tetragonal InAg4Ba2Ge3 (space group P-4m2), lattice fixed to that of Ba2Ag4InSn3 by HSE03 -> density of states within about 0.2 eV of the Fermi level 0.500 states/eV per atom